## Zr2GeTe2 [R-3m]
r2SCAN+rVV10 results
unit cell volume (hexagonal axes, 15 atoms): 390.6 Å³
volume per atom: 26.04 Å³

## HfIr6Sn [P4/mmm]
PET-OMat-S (machine-learned potential) results
unit cell volume (Z = 1): 125.8 Å³
volume per atom: 15.73 Å³

## C15 MgZn2 [Fd-3m]
RPBE results
unit cell volume: 407.0 Å³
number of formula units Z: 8
volume per atom: 16.96 Å³

## TbBr [R-3m]
r2SCAN+rVV10 results
unit cell volume (hexagonal axes): 363.4 Å³
number of formula units Z: 6
volume per atom: 30.28 Å³

## TiPdGe [P4/nmm]
GGA-PBEsol results
unit cell volume (Z = 2): 93.19 Å³

## Li3Hg2In3S8 [P-4]
SevenNet-0 (machine-learned potential) results
unit cell volume: 388.5 Å³
number of formula units Z: 1

## PdNiSi2 [Pmc21]
GGA-PBEsol results
unit cell volume (8 atoms): 105.4 Å³

## TaNb2Si2 [P4/mbm]
GGA-PBEsol results
unit cell volume: 155.3 Å³
number of formula units Z: 2

## Zn2Cd2SSeTe2 [Amm2]
Stillinger-Weber (force field) results
unit cell volume (16 atoms): 435.1 Å³

## In4BaAs2 [R-3m]
r²SCAN results
unit cell volume (hexagonal axes, 21 atoms): 586.9 Å³

## K9NTe3 [Pm-3m]
GGA-PBEsol results
unit cell volume (Z = 1): 467.1 Å³

## Ge2Mo2N5 [R3m]
r²SCAN results
unit cell volume (hexagonal axes): 301.9 Å³
number of formula units Z: 3
volume per atom: 11.18 Å³

## Ba2SbNbO6 [P4/mmm]
MACE-MPA-0 (machine-learned potential) results
unit cell volume: 155.4 Å³
number of formula units Z: 1

## PbHfO2F2 [R3m]
WC results
unit cell volume (hexagonal axes, Z = 3): 245.8 Å³

## MgCo4B4 [P42/nmc]
r²SCAN results
unit cell volume: 161.6 Å³
number of formula units Z: 2
volume per atom: 8.980 Å³

## Sc8HfZr2 [C2/m]
r²SCAN results
unit cell volume (Z = 2): 535.5 Å³

## HfSHBr [R3m]
optB88-vdW results
unit cell volume (hexagonal axes): 214.1 Å³
number of formula units Z: 3

## D022 vanadium trialuminide
PET-MAD-S 1.6 (machine-learned potential) results
unit cell volume: 115.2 Å³
number of atoms in the cell: 8

## silicon disulfide [P42/nmc]
HSE06+D3(BJ) results
unit cell volume: 119.5 Å³
number of formula units Z: 2
volume per atom: 19.92 Å³

## Li12As2BiP [Imm2]
vdW-DF results
unit cell volume (32 atoms): 566.4 Å³

## Hg2ZnTe3 [P3m1]
GGA-PBEsol results
unit cell volume (6 atoms): 194.0 Å³

## Li2TiWO6 [P4/m]
r²SCAN results
unit cell volume: 105.6 Å³
number of formula units Z: 1
volume per atom: 10.56 Å³

## Cs2MnI5Br [I4mm]
PET-OMat-S (machine-learned potential) results
unit cell volume: 782.2 Å³
number of atoms in the cell: 18
volume per atom: 43.46 Å³

## YNiSn [P-62m]
GGA-PBEsol results
unit cell volume: 173.6 Å³
number of formula units Z: 3